Calculated properties

compound & space group & functional & result \\
\hline
Pt-Cd compound Pt$_{3}$Cd & Pm$\bar{3}$m & DFT-PBEsol & volume of the conventional unit cell (4 atoms) 63.10 Å³ \\
Br1 Cl1 Cs2 & R$\bar{3}$m & DFT-PBE & volume of the conventional unit cell (hexagonal axes) 578.8 Å³; number of formula units Z 3 \\